Computed values

Task: estimate the B3LYP result for LaRhO3 [Pnma].
Answer: theoretical E<sub>g</sub>^dir 2.42 eV
Experiment gives LaRhO3 (Pnma) a band gap of 1.6 eV (perovskite, approximate value).

Task: estimate the r2SCAN+rVV10 result for Tl3CeBi3Se8 [R-3m].
Answer: theoretical E<sub>g</sub>^dir 0.35 eV and theoretical E<sub>g</sub> (with SOC) 0.21 eV

Task: estimate the HSE06 hybrid DFT result for TlPbTa<sub>3</sub>O<sub>7</sub>(TeO<sub>3</sub>)F<sub>2</sub> [#19].
Answer: theoretical E<sub>g</sub>^dir 4.75 eV

Q: What does r2SCAN+rVV10 give for PmAcS<sub>3</sub> [#62] (remark: 4f levels left out)?
A: The theoretical E<sub>g</sub>^dir is 1.35 eV, the theoretical E<sub>g</sub> (with SOC) is 1.31 eV and the theoretical minimum direct band gap with spin-orbit coupling is 1.31 eV.